Calculated properties

DFT-r2SCAN gives tetragonal La₂RuOsP₂O₂ [P-4m2] a 5d-projected electron count per Os site in the occupied bands of 7.2, a centre of gravity of the occupied Os 5d states with respect to the Fermi energy of -2.92 eV, a 3p-projected electron count per P site in the occupied bands of 3.4, a centre of gravity of the occupied P 3p states with respect to the Fermi energy of -4.33 eV, a 2p-projected electron count per O site in the occupied bands of 4.6 and a centre of gravity of the occupied O 2p states with respect to the Fermi energy of -3.81 eV.
r2SCAN+rVV10 gives monoclinic Ba₃Bi₆MgSe₁₃ [P2₁/m] a 5p-projected electron count per Ba site in the occupied bands of 6.0, a centroid of the occupied Ba 5p PDOS (E_VBM = 0) of -12.67 eV, a 6s-projected electron count per Bi site in the occupied bands of 2.0, a centroid of the occupied Bi 6s PDOS (E_VBM = 0) of -10.37 eV, a 6p-projected electron count per Bi site in the occupied bands of 2.3 and a 4p-projected electron count per Se site in the occupied bands of 4.8.